Computed values

r²SCAN+rVV10 predicts that RhTh₄Se₂S [P2/m] has a distance to the convex hull of 5 meV per atom, an energy of cohesion of 6.60 eV atom⁻¹, a DOS at E_F of 0.60 per eV per atom, a γ_bare of 11.36 mJ/(mol K²), a crystal density of 9.89 g/cc and a ΔH_f (incl. SOC) of -1.632 eV atom⁻¹.
DFT-r2SCAN predicts that MoNiPt2 [Pmmn] has a distance to the convex hull of 10 meV per atom, an energy of cohesion of 5.69 eV atom⁻¹, a DOS at E_F of 0.89 per eV per atom, a γ_bare of 8.36 mJ/(mol K²), a crystal density of 16.09 g/cc and a ΔH_f (incl. SOC) of -0.274 eV atom⁻¹.
DFT-r2SCAN gives Mg2Pd3Si [R-3m] a distance to the convex hull of 8 meV per atom, an energy of cohesion of 4.09 eV atom⁻¹, a DOS at E_F of 0.18 per eV per atom, a γ_bare of 2.52 mJ/(mol K²) and a crystal density of 6.86 g/cc.
r²SCAN+rVV10 gives MnSbSe₂ [P2₁/m] a distance to the convex hull of 87 meV per atom, an energy of cohesion of 3.42 eV atom⁻¹, a DOS at E_F of 0.31 per eV per atom, a γ_bare of 2.92 mJ/(mol K²), a crystal density of 5.60 g/cc and a ΔH_f (incl. SOC) of -0.498 eV atom⁻¹.
DFT-r2SCAN predicts that Nb2V5W4 [P-1] has a distance to the convex hull of 80 meV per atom, an energy of cohesion of 6.20 eV atom⁻¹, a DOS at E_F of 1.00 per eV per atom, a γ_bare of 26.1 mJ/(mol K²), a crystal density of 11.76 g/cc and a ΔH_f (incl. SOC) of -0.002 eV atom⁻¹.
DFT-r2SCAN predicts that Ho3Pt4 [R-3] (remark: 4f levels left out) has a distance to the convex hull of 0.0 meV per atom, a DOS at E_F of 0.33 per eV per atom, a γ_bare of 5.39 mJ/(mol K²), a crystal density of 15.13 g/cc and a ΔH_f (incl. SOC) of -1.340 eV atom⁻¹.
DFT-r2SCAN gives Ti2Se3 [P21/m] a distance to the convex hull of 0.0 meV per atom, an energy of cohesion of 4.75 eV atom⁻¹, a DOS at E_F of 0.40 per eV per atom, a γ_bare of 4.65 mJ/(mol K²) and a crystal density of 5.30 g/cc.
DFT-r2SCAN predicts that SrMgAuZn₂ [Imm2] has a distance to the convex hull of 50 meV per atom, an energy of cohesion of 2.39 eV atom⁻¹, a DOS at E_F of 0.51 per eV per atom, a γ_bare of 6.00 mJ/(mol K²), a crystal density of 6.65 g/cc and a ΔH_f (incl. SOC) of -0.424 eV atom⁻¹.
DFT-r2SCAN gives YbMn₂As₂ [P3̄m1] a distance to the convex hull of 0.0 meV per atom, an energy of cohesion of 3.78 eV atom⁻¹, a DOS at E_F of 0.16 per eV per atom, a γ_bare of 1.90 mJ/(mol K²), a crystal density of 6.94 g/cc and a ΔH_f (incl. SOC) of -0.929 eV atom⁻¹.
r²SCAN+rVV10 gives WMo₃Te₂Se₂S₄ [P3m1] a distance to the convex hull of 58 meV per atom, an energy of cohesion of 4.78 eV atom⁻¹, a DOS at E_F of 0.06 per eV per atom, a γ_bare of 1.7 mJ/(mol K²), a crystal density of 6.87 g/cc and a ΔH_f (incl. SOC) of -0.675 eV atom⁻¹.
r²SCAN+U predicts that NiPtGeO₆ [P3̄1c] has a distance to the convex hull of 113 meV per atom, a DOS at E_F of 0.27 per eV per atom, a γ_bare of 5.76 mJ/(mol K²), a crystal density of 7.60 g/cc and a ΔH_f (incl. SOC) of -1.077 eV atom⁻¹.
DFT-r2SCAN predicts that Pd₂PbBi [Cm] has a distance to the convex hull of 15 meV per atom, an energy of cohesion of 3.60 eV atom⁻¹, a DOS at E_F of 0.34 per eV per atom, a γ_bare of 3.24 mJ/(mol K²), a crystal density of 12.34 g/cc and a ΔH_f (incl. SOC) of -0.226 eV atom⁻¹.
DFT-r2SCAN gives Nb₂Pt₉Zn [P4/mmm] a distance to the convex hull of 23 meV per atom, an energy of cohesion of 6.08 eV atom⁻¹, a DOS at E_F of 0.21 per eV per atom, a γ_bare of 6.0 mJ/(mol K²), a crystal density of 18.03 g/cc and a ΔH_f (incl. SOC) of -0.603 eV atom⁻¹.
DFT-r2SCAN gives Bi₂Ta₃S₆ [P6₃/mcm] a distance to the convex hull of 0.0 meV per atom, an energy of cohesion of 5.22 eV atom⁻¹, a DOS at E_F of 0.30 per eV per atom, a γ_bare of 7.8 mJ/(mol K²), a crystal density of 7.68 g/cc and a ΔH_f (incl. SOC) of -1.026 eV atom⁻¹.
r²SCAN+rVV10 gives EuZnSb₂ [P4/nmm] a distance to the convex hull of 0.0 meV per atom, an energy of cohesion of 3.13 eV atom⁻¹, a DOS at E_F of 0.34 per eV per atom, a γ_bare of 3.16 mJ/(mol K²), a crystal density of 7.47 g/cc and a ΔH_f (incl. SOC) of -0.715 eV atom⁻¹.
DFT-r2SCAN predicts that PtCuAuZn [Pmmm] has a distance to the convex hull of 21 meV per atom, an energy of cohesion of 3.94 eV atom⁻¹, a DOS at E_F of 0.19 per eV per atom, a γ_bare of 1.76 mJ/(mol K²), a crystal density of 15.09 g/cc and a ΔH_f (incl. SOC) of -0.318 eV atom⁻¹.